Formula & Symmetry & Functional & Remark & Result \\
\hline
ZnBeSe$_2$ & Pmc2$_1$ & DFT (r2SCAN) & signs depend on the cell's orientation & electrons' part of the Pockels coefficient (r33) -1.52 pm/V; electrons' part of the Pockels coefficient (r23) 0.65 pm/V; electrons' part of the Pockels coefficient (r42) 0.64 pm/V; electrons' part of the Pockels coefficient (r51) 0.47 pm/V; electrons' part of the Pockels coefficient (r13) 0.49 pm/V \\
ordered Hg$_{0.25}$Cd$_{0.75}$S & P$\bar{4}$3m & r2SCAN and r2SCAN+rVV10 & signs depend on the cell's orientation & electrons' part of the Pockels coefficient (r41) -2.84 pm/V \\
ordered Hf$_{0.5}$Zr$_{0.5}$O$_2$ & I4$_1$md & DFT (r2SCAN) & signs depend on the cell's orientation & electrons' part of the Pockels coefficient (r13) 0.00 pm/V; electrons' part of the Pockels coefficient (r51) 0.00 pm/V; electrons' part of the Pockels coefficient (r33) -0.01 pm/V \\
VBO$_4$ & I$\bar{4}$ & DFT (r2SCAN) & signs depend on the cell's orientation & electrons' part of the Pockels coefficient (r13) 2.44 pm/V; electrons' part of the Pockels coefficient (r51) 2.41 pm/V; electrons' part of the Pockels coefficient (r63) -1.25 pm/V; electrons' part of the Pockels coefficient (r41) -1.23 pm/V \\
rhombohedral KNbO$_3$ & - & DFT (r2SCAN) & signs depend on the cell's orientation & electrons' part of the Pockels coefficient (r33) -3.52 pm/V; electrons' part of the Pockels coefficient (r51) -2.15 pm/V; electrons' part of the Pockels coefficient (r13) -1.97 pm/V; electrons' part of the Pockels coefficient (r22) 0.85 pm/V \\
ordered Ga$_{0.875}$Al$_{0.125}$As & F$\bar{4}$3m & DFT (r2SCAN) & signs depend on the cell's orientation & electrons' part of the Pockels coefficient (r41) 3.06 pm/V \\
Cu2MgSiSe3S & Cm & DFT (r2SCAN) & signs depend on the cell's orientation & electrons' part of the Pockels coefficient (r42) -0.88 pm/V; electrons' part of the Pockels coefficient (r51) 0.67 pm/V; electrons' part of the Pockels coefficient (r23) -0.95 pm/V; electrons' part of the Pockels coefficient (r13) 0.74 pm/V; electrons' part of the Pockels coefficient (r33) -0.41 pm/V; electrons' part of the Pockels coefficient (r62) 0.08 pm/V \\
Zr$_3$O$_3$N$_2$ & Cm & DFT (r2SCAN) & signs depend on the cell's orientation & electrons' part of the Pockels coefficient (r23) -0.43 pm/V; electrons' part of the Pockels coefficient (r53) 0.85 pm/V; electrons' part of the Pockels coefficient (r31) 0.83 pm/V; electrons' part of the Pockels coefficient (r62) -0.56 pm/V; electrons' part of the Pockels coefficient (r11) -0.44 pm/V; electrons' part of the Pockels coefficient (r42) -0.46 pm/V \\
ScSbSe3 & R3m & r2SCAN and r2SCAN+rVV10 & signs depend on the cell's orientation & electrons' part of the Pockels coefficient (r33) 8.69 pm/V; electrons' part of the Pockels coefficient (r22) -3.97 pm/V; electrons' part of the Pockels coefficient (r51) -2.34 pm/V; electrons' part of the Pockels coefficient (r13) -1.51 pm/V \\
Ba$_2$LaInO$_5$ & Cmc2$_1$ & DFT (r2SCAN) & signs depend on the cell's orientation & electrons' part of the Pockels coefficient (r42) -0.24 pm/V; electrons' part of the Pockels coefficient (r13) 0.42 pm/V; electrons' part of the Pockels coefficient (r51) 0.46 pm/V; electrons' part of the Pockels coefficient (r23) -0.22 pm/V; electrons' part of the Pockels coefficient (r33) 0.07 pm/V \\
Al$_5$P$_3$Se$_3$ & Pmm2 & DFT (r2SCAN) & signs depend on the cell's orientation & electrons' part of the Pockels coefficient (r51) 1.34 pm/V; electrons' part of the Pockels coefficient (r23) -1.55 pm/V; electrons' part of the Pockels coefficient (r42) -1.55 pm/V; electrons' part of the Pockels coefficient (r13) 1.34 pm/V; electrons' part of the Pockels coefficient (r33) 0.38 pm/V \\
SbSeS$_5$ & P1 & r2SCAN and r2SCAN+rVV10 & signs depend on the cell's orientation & electrons' part of the Pockels coefficient (r22) -4.54 pm/V; electrons' part of the Pockels coefficient (r33) -1.00 pm/V; electrons' part of the Pockels coefficient (r31) 1.88 pm/V; electrons' part of the Pockels coefficient (r43) -1.12 pm/V; electrons' part of the Pockels coefficient (r23) -1.93 pm/V; electrons' part of the Pockels coefficient (r42) -1.92 pm/V \\
ZnTe & P6$_3$mc & r2SCAN and r2SCAN+rVV10 & signs depend on the cell's orientation & electrons' part of the Pockels coefficient (r33) -3.96 pm/V; electrons' part of the Pockels coefficient (r13) 1.85 pm/V; electrons' part of the Pockels coefficient (r51) 1.84 pm/V \\
LaZrF$_7$ & P2$_1$ & DFT (r2SCAN) & signs depend on the cell's orientation & electrons' part of the Pockels coefficient (r22) 0.10 pm/V; electrons' part of the Pockels coefficient (r32) -0.01 pm/V; electrons' part of the Pockels coefficient (r52) -0.04 pm/V; electrons' part of the Pockels coefficient (r43) -0.01 pm/V; electrons' part of the Pockels coefficient (r61) -0.04 pm/V; electrons' part of the Pockels coefficient (r63) -0.04 pm/V \\
H7 Mg2 Sm1 & P4$_{1}$2$_{1}$2 & DFT (r2SCAN) & signs depend on the cell's orientation & electrons' part of the Pockels coefficient (r41) 0.00 pm/V \\
K$_3$B$_3$O$_4$(OH)$_4$·2H$_2$O & Cmc2$_1$ & DFT (r2SCAN) & signs depend on the cell's orientation & electrons' part of the Pockels coefficient (r33) -0.50 pm/V; electrons' part of the Pockels coefficient (r42) 0.30 pm/V; electrons' part of the Pockels coefficient (r23) 0.29 pm/V; electrons' part of the Pockels coefficient (r13) 0.04 pm/V; electrons' part of the Pockels coefficient (r51) 0.04 pm/V \\